compound, theory, remark, specific electrical resistance at 300 K (Kubo-Greenwood) [uOhm cm]
melt-quenched amorphous W64Si36, DFT-r2SCAN, a learned potential made the glass, 190